DFT results

Compound	Space group	Theory	Remark	Density of states N(E) averaged over approximately E$_{F}$ ± 0.4 eV [states/eV per atom]
Cu$_{4}$RhTi	F$\bar{4}$3m, no. 216	WC	doubtful: the average over energy may be far from the value at the Fermi level itself, and can even change the other way	0.632